Calculated properties

At the r2SCAN+rVV10 level, marcasite-type CuSe2(010)/CsCl-type PrHg(100) shows a shortest distance across of 2.56 Å. According to r²SCAN, chalcopyrite ZnGeAs2 in I-42d has an energy of formation of -0.2 eV/atom. As measured, it has a formation enthalpy of -73.2 kJ/mol.